compound	symmetry	system	functional	remark	result	expt.
MnNbP₂O₈	#11	-	r2SCAN+U shifted to the HSE06 gap	-	refractive index at long wavelengths 1.80; electronic permittivity 3.23; refractive index at 589 nm 1.94; birefringence at long wavelengths 0.044; birefringence at 589 nm 0.217; onset of direct absorption at 1 per μm 2.13 eV	-
ScSe₂	#12	n-type carriers	r2SCAN + spin-orbit coupling	-	highest power factor over relaxation time (300 K) 11 ×10¹⁰ W/(m K² s); highest power factor over relaxation time (600 K) 27 ×10¹⁰ W/(m K² s); highest power factor over relaxation time (900 K) 46 ×10¹⁰ W/(m K² s)	-
Sc₅O₅N	#12	-	r2SCAN meta-GGA	-	elastic constant (C11) 326 GPa; elastic constant (C12) 95.9 GPa; elastic constant (C13) 92.5 GPa; elastic constant (C22) 387 GPa; elastic constant (C23) 89.4 GPa; elastic constant (C33) 353 GPa	-
Ag2ZnSnTe4	I-4	Zn on Sn's site, in the growth that favours it most	r2SCAN+rVV10 with HSE06 band edges	further charges may be stable	formation energy with Fermi level at valence band top (charge 0) 1.32 eV; formation energy with Fermi level at valence band top (charge -1) 1.35 eV; formation energy with Fermi level at valence band top (charge -2) 1.64 eV	-
BiBa₂Te₄	#12	-	r2SCAN+rVV10	elastically unstable	elastic constant (C44) 17.8 GPa; elastic constant (C55) 20.4 GPa; elastic constant (C66) 1.1 GPa; elastic constant (C15) -3.2 GPa; elastic constant (C25) -1.3 GPa; elastic constant (C35) -8.0 GPa	-
ZnCs₂H₄	#139	-	AM05	-	computed band gap 1.51 eV	-
Sn₃CdCs₂Se₈	#19	praseodymium at the cadmium position	r2SCAN+rVV10 with HSE06 band edges	further charges may be stable; 4f levels left out	transition level above valence band (+1/-1) 1.77 eV; transition level below conduction band (+1/-1) 0.24 eV	-
AuTi₃C	#11	-	r2SCAN meta-GGA	-	colour CIELAB (L*) 76; colour CIELAB (a*) 0.00; colour CIELAB (b*) 3; colour CIELAB (C*) 3	-
cubic PZO	#221	-	r2SCAN meta-GGA	-	elastic constant (C11) 324 GPa; elastic constant (C12) 94.0 GPa; elastic constant (C44) 69.7 GPa	C11 = 212.3 GPa (cubic perovskite, single crystal, paraelectric phase, about 151 K above the antiferroelectric transition, Brillouin light scattering), C44 = 71.3 GPa (cubic perovskite, single crystal, paraelectric phase, about 151 K above the antiferroelectric transition, Brillouin light scattering)
Sn₃K₂I₈	#12	-	r2SCAN+rVV10	-	band centre from the valence band top (filled shells, I 5p) -1.86 eV	-
Hf2TiC2	C2/m	-	r2SCAN+rVV10	-	formation energy -0.89 eV per atom	-
SrHfO₃(001)/P(010) heterointerface	-	-	r2SCAN+rVV10 with HSE06 band edges	-	valence offset (film less substrate) -2.79 eV; conduction offset (film less substrate) 2.56 eV	-
TmBa₂₆O₂₆N	#225	-	r2SCAN0	-	formation energy -2.71 eV per atom	-
Ca2N2F	C2/c	-	r2SCAN meta-GGA	-	mean distance from the Ca site to its 8 nearest neighbours 2.543 Å	-
Ga₄Ba₅	#12	-	r2SCAN meta-GGA	-	density 5.06 g/cm³	-
PtCuSr₂O₆	#14	-	HSE06 hybrid DFT	-	computed band gap 0.34 eV	-